{"compound": "tetragonal WNi4", "space_group": "I4/m", "method": "DFT (r2SCAN)", "C11 [GPa]": 369, "C12 [GPa]": 193, "C13 [GPa]": 223, "C33 [GPa]": 348, "C44 [GPa]": 155, "C66 [GPa]": 123}
{"compound": "cubic ScRuIrAl", "space_group": "F-43m", "method": "DFT (r2SCAN)", "C11 [GPa]": 328, "C12 [GPa]": 130, "C44 [GPa]": 81.8}
{"compound": "monoclinic Rb2BeO2", "space_group": "C2/m", "method": "DFT (r2SCAN)", "remark": "elastically unstable", "C46 [GPa]": -2.5}
{"compound": "Y5AgS4", "space_group": "C2/m", "method": "DFT (r2SCAN)", "C44 [GPa]": 40.7, "C55 [GPa]": 49.6, "C66 [GPa]": 74.1, "C15 [GPa]": -11.8, "C25 [GPa]": -21.5, "C35 [GPa]": 24.7}
{"compound": "Zr2Ni2P3", "space_group": "C2/m", "method": "DFT (r2SCAN)", "C44 [GPa]": 112, "C55 [GPa]": 98.9, "C66 [GPa]": 74.4, "C15 [GPa]": -18.5, "C25 [GPa]": 7.5, "C35 [GPa]": -38.1}
{"compound": "monoclinic Mg3PdIn", "space_group": "C2/m", "method": "DFT (r2SCAN)", "C46 [GPa]": -3.3}
{"compound": "orthorhombic Ba6Mg5Ag", "space_group": "Cmmm", "method": "DFT (r2SCAN)", "C44 [GPa]": 15.7, "C55 [GPa]": 15.9, "C66 [GPa]": 3.7}
{"compound": "triclinic C17H23NO4", "space_group": "P1", "method": "r2SCAN+rVV10", "C44 [GPa]": 9.7, "C55 [GPa]": 8.8, "C66 [GPa]": 8.0, "C14 [GPa]": 0.1, "C15 [GPa]": -0.5, "C16 [GPa]": -0.9}
{"compound": "orthorhombic Y3RuIn", "space_group": "Fmmm", "method": "DFT (r2SCAN)", "C11 [GPa]": 145, "C12 [GPa]": 42.1, "C13 [GPa]": 45.5, "C22 [GPa]": 94.2, "C23 [GPa]": 36.5, "C33 [GPa]": 104}
{"compound": "Tb6IrBr10", "space_group": "P-1", "method": "r2SCAN+rVV10", "C45 [GPa]": 3.7, "C46 [GPa]": -1.7, "C56 [GPa]": -0.6}
{"compound": "orthorhombic KGd2CuSe4", "space_group": "Cmcm", "method": "r2SCAN+rVV10", "C11 [GPa]": 105, "C12 [GPa]": 31.9, "C13 [GPa]": 24.6, "C22 [GPa]": 71.0, "C23 [GPa]": 36.7, "C33 [GPa]": 90.2}
{"compound": "orthorhombic Nb6W5Al", "space_group": "Immm", "method": "DFT (r2SCAN)", "C44 [GPa]": 79.6, "C55 [GPa]": 94.1, "C66 [GPa]": 79.6}